| crystal | theory | result |
|---|---|---|
| Pnma NiGe(101) on Fm-3m PbSe(110) | r²SCAN+rVV10 | minimum atom–atom distance between film and substrate 2.38 Å; interfacial dipole shift 0.320 eV |
| cubic GaSb(100) covered by tetragonal CuAlTe2(001), fit 2 | r²SCAN+rVV10 | d_min across the interface 2.52 Å |
| Fm-3m Pd(100) on I41/amd HfSiO4(110) | r²SCAN+rVV10 | minimum atom–atom distance between film and substrate 2.16 Å; interfacial dipole shift -0.0108 eV |
| rhombohedral MgTiO3(0001) covered by cubic Pt(111), fit 3 | r²SCAN+rVV10 | minimum atom–atom distance between film and substrate 2.35 Å; interfacial dipole shift 1.48 eV |
| cubic LiI(110) covered by tetragonal Nb5Si3(110) | r²SCAN+rVV10 | minimum atom–atom distance between film and substrate 2.86 Å; interfacial dipole shift 1.24 eV |
| rhombohedral Cr2O3(01-12) covered by cubic Bi2Ir2O7(100) | r²SCAN+rVV10 | minimum atom–atom distance between film and substrate 1.92 Å; interfacial dipole shift 0.32 eV |
| Fm-3m VN(100) on P42/mnm FeGa3(001) | r²SCAN+rVV10 | minimum atom–atom distance between film and substrate 2.14 Å; interfacial dipole shift -0.43 eV |
| tetragonal Cu2CdGeTe4(001) covered by hexagonal Ti3SiC2(10-12) | r²SCAN+rVV10 | minimum atom–atom distance between film and substrate 1.95 Å; interfacial dipole shift -0.12 eV |
| tetragonal Ba2ZnN2(110) covered by cubic CoSi(110) | r²SCAN+rVV10 | minimum atom–atom distance between film and substrate 1.69 Å; interfacial dipole shift 3.09 eV |
| cubic GaP(110) covered by cubic TbHg(110) | r²SCAN+rVV10 | minimum atom–atom distance between film and substrate 2.85 Å; interfacial dipole shift -0.970 eV |
| tetragonal ZnGeAs2(100) covered by cubic CuBr(100), fit 2 | r²SCAN+rVV10 | d_min across the interface 2.28 Å |
| cubic BP(110) covered by hexagonal MnAs(10-10) | r²SCAN+rVV10 | minimum atom–atom distance between film and substrate 2.09 Å; interfacial dipole shift -0.497 eV |
| tetragonal Ba3In2O6(001) covered by tetragonal NbGa3(001) | r²SCAN+rVV10 | minimum atom–atom distance between film and substrate 1.84 Å; interfacial dipole shift 1.94 eV |
| tetragonal KAgO(101) covered by cubic Au(111) | r²SCAN+rVV10 | minimum atom–atom distance between film and substrate 2.32 Å; interfacial dipole shift 3.04 eV |
| cubic K(100) covered by tetragonal TaP(001) | r²SCAN+rVV10 | minimum atom–atom distance between film and substrate 3.52 Å; contact potential difference Φ(film) − Φ(substrate) 2.21 eV |
| P-6m2 MoC(11-20) on I-42m Zr3GeO8(101) | r²SCAN+rVV10 | minimum atom–atom distance between film and substrate 2.03 Å; interfacial dipole shift 0.492 eV |
| cubic AlSb(100) covered by cubic ZnTe(100), fit 2 | r²SCAN+rVV10 | d_min across the interface 2.58 Å |
| orthorhombic Zn2PN3(100) covered by orthorhombic W2C(010) | r²SCAN+rVV10 | minimum atom–atom distance between film and substrate 2.09 Å; interfacial dipole shift 0.627 eV |
| tetragonal La2O2Te(101) covered by hexagonal LaCu2(10-11) | r²SCAN+rVV10 | minimum atom–atom distance between film and substrate 2.36 Å; interfacial dipole shift 1.96 eV |
| tetragonal TaP(001) covered by tetragonal MoO2(100) | r²SCAN+rVV10 | minimum atom–atom distance between film and substrate 2.01 Å; contact potential difference Φ(film) − Φ(substrate) 1.14 eV |
| Cmcm YGe3(010) on P-4m2 AlGaAs2(001) [zincblende (100)] | r²SCAN+rVV10 | minimum atom–atom distance between film and substrate 2.55 Å; interfacial dipole shift -1.72 eV |
| P-6m2 NbN(10-10) on C2/m Ga2O3(100) | r²SCAN+rVV10 | minimum atom–atom distance between film and substrate 1.96 Å; interfacial dipole shift 0.49 eV |
| P63/mmc Tc(0001) on R-3m SmSI(0001) | r²SCAN+rVV10 | minimum atom–atom distance between film and substrate 2.94 Å; interfacial dipole shift 1.09 eV |
| cubic CuI(100) covered by TaN(11-20) [P-62m] | r²SCAN+rVV10 | minimum atom–atom distance between film and substrate 1.87 Å |